Simulation summary

Task: estimate the r2SCAN result for UAsS (space group P4/nmm).
Answer: cell volume V 127.7 Å³ and number of atoms in the cell 6

Q: What does r2SCAN+D4 give for ZrPO3N (space group Cc)?
A: The cell volume V (Z = 4) is 260.4 Å³.